{"formula": "ScCoSr2AsO3", "sg": "P4/nmm, #129", "xc": "r2SCAN", "plasma frequency [eV]": 2.38, "rms Fermi velocity [×10⁵ m/s]": 5.24, "resistivity times mean free path [×10⁻¹⁶ Ω m²]": 45.7, "lowest plasma frequency [eV]": 0.01, "highest plasma frequency [eV]": 2.91, "resistivity times mean free path along best axis [×10⁻¹⁶ Ω m²]": 30.5}
{"formula": "PdCo8Hf3", "sg": "R3m, #160", "xc": "r2SCAN", "plasma frequency [eV]": 2.35, "rms Fermi velocity [×10⁵ m/s]": 1.85, "resistivity times mean free path [×10⁻¹⁶ Ω m²]": 22.6, "lowest plasma frequency [eV]": 2.21, "highest plasma frequency [eV]": 2.42, "resistivity times mean free path along best axis [×10⁻¹⁶ Ω m²]": 22.0}
{"formula": "RhMnNi2O6", "sg": "R3, #146", "xc": "r2SCAN+U", "plasma frequency [eV]": 1.19, "rms Fermi velocity [×10⁵ m/s]": 1.09, "resistivity times mean free path [×10⁻¹⁶ Ω m²]": 41.0, "lowest plasma frequency [eV]": 1.10, "highest plasma frequency [eV]": 1.35, "resistivity times mean free path along best axis [×10⁻¹⁶ Ω m²]": 33.7}
{"formula": "Al5Ag3", "sg": "Cm, #8", "xc": "r2SCAN", "plasma frequency [eV]": 6.40, "rms Fermi velocity [×10⁵ m/s]": 10.9, "resistivity times mean free path [×10⁻¹⁶ Ω m²]": 14.0, "lowest plasma frequency [eV]": 6.28, "highest plasma frequency [eV]": 6.58, "resistivity times mean free path along best axis [×10⁻¹⁶ Ω m²]": 12.5}
{"formula": "In5IrPu", "sg": "P4/mmm, #123", "xc": "r2SCAN", "plasma frequency [eV]": 2.88, "rms Fermi velocity [×10⁵ m/s]": 3.68, "resistivity times mean free path [×10⁻¹⁶ Ω m²]": 24.5, "lowest plasma frequency [eV]": 2.59, "highest plasma frequency [eV]": 3.02, "resistivity times mean free path along best axis [×10⁻¹⁶ Ω m²]": 23.2}
{"formula": "Ta3TiC4", "sg": "Pm-3m, #221", "xc": "r2SCAN", "plasma frequency [eV]": 7.21, "rms Fermi velocity [×10⁵ m/s]": 8.68, "resistivity times mean free path [×10⁻¹⁶ Ω m²]": 8.30}
{"formula": "Pt3IrSc2Si4", "sg": "P-4m2, #115", "xc": "r2SCAN", "plasma frequency [eV]": 4.37, "rms Fermi velocity [×10⁵ m/s]": 5.66, "resistivity times mean free path [×10⁻¹⁶ Ω m²]": 15.1, "lowest plasma frequency [eV]": 4.27, "highest plasma frequency [eV]": 4.57, "resistivity times mean free path along best axis [×10⁻¹⁶ Ω m²]": 14.7}
{"formula": "CuCoLa2N", "sg": "P4/mmm, #123", "xc": "r2SCAN", "plasma frequency [eV]": 3.28, "rms Fermi velocity [×10⁵ m/s]": 3.67, "resistivity times mean free path [×10⁻¹⁶ Ω m²]": 18.3, "lowest plasma frequency [eV]": 3.02, "highest plasma frequency [eV]": 3.75, "resistivity times mean free path along best axis [×10⁻¹⁶ Ω m²]": 13.3}
{"formula": "IrCo4Ti", "sg": "F-43m, #216", "xc": "r2SCAN", "plasma frequency [eV]": 2.94, "rms Fermi velocity [×10⁵ m/s]": 2.53, "resistivity times mean free path [×10⁻¹⁶ Ω m²]": 17.6, "spin polarisation of current [%]": 67}
{"formula": "IrW5Ta6", "sg": "Immm, #71", "xc": "r2SCAN", "plasma frequency [eV]": 5.44, "rms Fermi velocity [×10⁵ m/s]": 6.65, "resistivity times mean free path [×10⁻¹⁶ Ω m²]": 11.7, "lowest plasma frequency [eV]": 5.15, "highest plasma frequency [eV]": 5.71, "resistivity times mean free path along best axis [×10⁻¹⁶ Ω m²]": 10.9}
{"formula": "Sc2NiIr3Si4", "sg": "P-4m2", "xc": "r2SCAN", "plasma frequency [eV]": 3.86, "rms Fermi velocity [×10⁵ m/s]": 4.85, "resistivity times mean free path [×10⁻¹⁶ Ω m²]": 16.8, "lowest plasma frequency [eV]": 2.46, "highest plasma frequency [eV]": 4.40, "resistivity times mean free path along best axis [×10⁻¹⁶ Ω m²]": 12.8}
{"formula": "Co4SrAs12", "sg": "Im-3, #204", "xc": "r2SCAN", "plasma frequency [eV]": 2.42, "rms Fermi velocity [×10⁵ m/s]": 3.32, "resistivity times mean free path [×10⁻¹⁶ Ω m²]": 29.8, "spin polarisation of current [%]": 100}
{"formula": "Al9Sr2Ba", "sg": "R-3m, #166", "xc": "r2SCAN", "plasma frequency [eV]": 3.83, "rms Fermi velocity [×10⁵ m/s]": 5.21, "resistivity times mean free path [×10⁻¹⁶ Ω m²]": 19.4, "lowest plasma frequency [eV]": 3.82, "highest plasma frequency [eV]": 3.85, "resistivity times mean free path along best axis [×10⁻¹⁶ Ω m²]": 18.8}
{"formula": "Sn2GaAgSr", "sg": "I-4m2, #119", "xc": "r2SCAN", "plasma frequency [eV]": 3.31, "rms Fermi velocity [×10⁵ m/s]": 6.70, "resistivity times mean free path [×10⁻¹⁶ Ω m²]": 32.5, "lowest plasma frequency [eV]": 2.91, "highest plasma frequency [eV]": 3.48, "resistivity times mean free path along best axis [×10⁻¹⁶ Ω m²]": 29.8}
{"formula": "RuNi3La3", "sg": "C2/m, #12", "xc": "r2SCAN", "plasma frequency [eV]": 1.85, "rms Fermi velocity [×10⁵ m/s]": 1.90, "resistivity times mean free path [×10⁻¹⁶ Ω m²]": 30.3, "lowest plasma frequency [eV]": 1.72, "highest plasma frequency [eV]": 1.96, "resistivity times mean free path along best axis [×10⁻¹⁶ Ω m²]": 27.6}
{"formula": "Pd3Mg2Y2", "sg": "C2/m, #12", "xc": "r2SCAN", "plasma frequency [eV]": 4.25, "rms Fermi velocity [×10⁵ m/s]": 4.91, "resistivity times mean free path [×10⁻¹⁶ Ω m²]": 14.9, "lowest plasma frequency [eV]": 3.89, "highest plasma frequency [eV]": 4.62, "resistivity times mean free path along best axis [×10⁻¹⁶ Ω m²]": 13.2}
{"formula": "PtYGe2", "sg": "Cmcm, #63", "xc": "r2SCAN", "plasma frequency [eV]": 4.39, "rms Fermi velocity [×10⁵ m/s]": 7.03, "resistivity times mean free path [×10⁻¹⁶ Ω m²]": 19.1, "lowest plasma frequency [eV]": 3.11, "highest plasma frequency [eV]": 5.23, "resistivity times mean free path along best axis [×10⁻¹⁶ Ω m²]": 15.0}
{"formula": "La4Sb3Te", "sg": "I4/mmm, #139", "xc": "r2SCAN+rVV10", "plasma frequency [eV]": 3.05, "rms Fermi velocity [×10⁵ m/s]": 6.61, "resistivity times mean free path [×10⁻¹⁶ Ω m²]": 35.1, "lowest plasma frequency [eV]": 2.89, "highest plasma frequency [eV]": 3.12, "resistivity times mean free path along best axis [×10⁻¹⁶ Ω m²]": 33.5}
{"formula": "Fe3Mn2Ge", "sg": "I41/amd, #141", "xc": "r2SCAN", "plasma frequency [eV]": 2.33, "rms Fermi velocity [×10⁵ m/s]": 2.24, "resistivity times mean free path [×10⁻¹⁶ Ω m²]": 21.8, "lowest plasma frequency [eV]": 2.31, "highest plasma frequency [eV]": 2.37, "resistivity times mean free path along best axis [×10⁻¹⁶ Ω m²]": 21.2}
{"formula": "In4Ag2Sr3", "sg": "C2/m, #12", "xc": "r2SCAN", "plasma frequency [eV]": 3.26, "rms Fermi velocity [×10⁵ m/s]": 5.10, "resistivity times mean free path [×10⁻¹⁶ Ω m²]": 25.8, "lowest plasma frequency [eV]": 2.39, "highest plasma frequency [eV]": 3.97, "resistivity times mean free path along best axis [×10⁻¹⁶ Ω m²]": 17.2}
{"formula": "MoTiP2", "sg": "P-3m1, #164", "xc": "r2SCAN", "plasma frequency [eV]": 3.40, "rms Fermi velocity [×10⁵ m/s]": 3.81, "resistivity times mean free path [×10⁻¹⁶ Ω m²]": 17.0, "lowest plasma frequency [eV]": 3.03, "highest plasma frequency [eV]": 3.57, "resistivity times mean free path along best axis [×10⁻¹⁶ Ω m²]": 15.5}
{"formula": "NiCaAs2", "sg": "I-4m2, #119", "xc": "r2SCAN", "plasma frequency [eV]": 4.97, "rms Fermi velocity [×10⁵ m/s]": 6.06, "resistivity times mean free path [×10⁻¹⁶ Ω m²]": 12.4, "lowest plasma frequency [eV]": 4.54, "highest plasma frequency [eV]": 5.74, "resistivity times mean free path along best axis [×10⁻¹⁶ Ω m²]": 10.2}
{"formula": "Ir2Sc7Se2", "sg": "Imm2, #44", "xc": "r2SCAN", "plasma frequency [eV]": 1.39, "rms Fermi velocity [×10⁵ m/s]": 1.71, "resistivity times mean free path [×10⁻¹⁶ Ω m²]": 48.4, "lowest plasma frequency [eV]": 0.67, "highest plasma frequency [eV]": 2.08, "resistivity times mean free path along best axis [×10⁻¹⁶ Ω m²]": 22.8}
{"formula": "Sc2Ni2Cu", "sg": "C2/c", "xc": "r2SCAN", "plasma frequency [eV]": 3.03, "rms Fermi velocity [×10⁵ m/s]": 3.02, "resistivity times mean free path [×10⁻¹⁶ Ω m²]": 17.8, "lowest plasma frequency [eV]": 2.09, "highest plasma frequency [eV]": 3.96, "resistivity times mean free path along best axis [×10⁻¹⁶ Ω m²]": 11.4}